DFT results

1. ScSbTe3 (space group Pnma, No. 62): r2SCAN+rVV10 energy of formation -0.8 eV per atom
2. Cu2ZrTeSeS (space group C2/m): DFT-r2SCAN energy of formation -0.8 eV per atom
3. InGaSe2 (space group C2/c, No. 15): rev-vdW-DF2 energy of formation -0.5 eV per atom
4. LaAg2Al3 (space group P6/mmm, No. 191): DFT-PBEsol energy of formation -0.4 eV per atom
5. CdI2-type CoBr2: DFT-HSE06 energy of formation -1.0 eV per atom [expt.: formation enthalpy = -221 kJ/mol (298 K)]
6. ScTaPd6 (space group Amm2, No. 38): PET-OMat-S (machine-learned potential) energy of formation -0.7 eV per atom
7. Th7Rh3 (space group P63mc, No. 186): BLYP energy of formation -0.7 eV per atom [expt.: formation enthalpy = -757.3 kJ/mol (hexagonal, 298 K)]
8. ZrRhPtIn (space group I-4m2, No. 119): DFT-PBEsol energy of formation -0.8 eV per atom
9. Zr12Tl3Sn (space group Im-3m, No. 229): DFT-r2SCAN energy of formation -0.2 eV per atom
10. TiZn16 (space group Cmcm, No. 63): DFT-r2SCAN energy of formation -0.1 eV per atom
11. CaGdO2 (space group R-3m, No. 166): DFT-r2SCAN energy of formation -3.0 eV per atom
12. Ti2Ni3In2 (space group R-3m): DFT-r2SCAN energy of formation -0.3 eV per atom
13. C26H26O2N10S14 (space group P-1, No. 2): HSE06+D3 energy of formation 0.0 eV per atom
14. K2ZnS2 (space group Ibam, No. 72): r2SCAN+rVV10 energy of formation -1.3 eV per atom
15. PbSi4C (space group P3m1, No. 156): BEEF-vdW energy of formation 0.3 eV per atom
16. V3WCo4Ge4 (space group Pm, No. 6): BLYP (remark: doubtful: it includes the strain energy of another functional's geometry) energy of formation 0.0 eV per atom
17. Mg2Be4S3Se3 (space group P3m1, No. 156): PET-MAD-S 1.6 (machine-learned potential) energy of formation -1.2 eV per atom
18. C14H18Cl2N2Pt (space group P21/c, No. 14): r2SCAN+rVV10 energy of formation -0.2 eV per atom
19. ErCl3 (space group C2/m, No. 12): RPBE energy of formation -2.3 eV per atom [expt.: formation enthalpy = -995 kJ/mol, or -2.58 eV/atom]
20. LaAg7Zn5 (space group Imm2): DFT-r2SCAN energy of formation -0.2 eV per atom
21. SrAuSi3 (space group I4mm): HSEsol energy of formation -0.4 eV per atom
22. EuIr2 (space group Fd-3m, No. 227): DFT-PBEsol energy of formation -0.6 eV per atom
23. TiMnRhSn (space group F-43m): RPA@r2SCAN energy of formation -0.5 eV per atom
24. CaZnAg4 (space group F-43m, No. 216): rSCAN energy of formation -0.1 eV per atom
25. Au5In (space group C2/m, No. 12): DFT-r2SCAN energy of formation -0.1 eV per atom
26. CuIn3Sb2Te2 (space group P-4m2): r2SCAN+rVV10 energy of formation -0.3 eV per atom
27. Ir2Co8NiRh (space group C2, No. 5): MS-B86bl (remark: doubtful: it includes the strain energy of another functional's geometry) energy of formation 0.0 eV per atom
28. Ga5As4Sb (space group R-3m, No. 166): MS-B86bl (remark: doubtful: it includes the strain energy of another functional's geometry) energy of formation 0.0 eV per atom
29. LiFeHf2O6 (space group R3, No. 146): WC (remark: doubtful: it includes the strain energy of another functional's geometry) energy of formation -2.6 eV per atom
30. Y8SbTe4Se3 (space group R-3m, No. 166): r2SCAN+rVV10 energy of formation -1.7 eV per atom
31. Cd3PtGa3Ge2 (space group P-62m, No. 189): SCAN+rVV10 energy of formation -0.1 eV per atom
32. Hf2ZrO (space group Pnna, No. 52): SevenNet-l3i5 (machine-learned potential) energy of formation -1.3 eV per atom